Simulation summary

potassium lithium plutonium selenide (KLiPuSe₃) (Cmcm) by r²SCAN+rVV10 -> energy separation to the next valence band of the same spin 0.00 eV
barium cobalt tin oxide (Ba₃CoSn₂O₉) (P3̄m1) by r²SCAN+U -> energy separation to the next valence band of the same spin 0.00 eV
potassium thallium uranium sulfide (KTl₃U₂S₆) (C2/m) by r²SCAN+rVV10 -> energy separation to the next valence band of the same spin 0.26 eV
zinc molybdenum oxide (ZnMo₂O₄) (P1̄) by r²SCAN+U -> energy separation to the next valence band of the same spin 0.05 eV